First-principles data

| Crystal | Symmetry | Case | Functional | net magnetic moment μ [μ_B/atom] |
|---|---|---|---|---|
| cubic NbCo$_2$Zn | #225 | biaxially strained by +2.4% in the (001) plane, cell otherwise fixed | r2SCAN | 0.28 |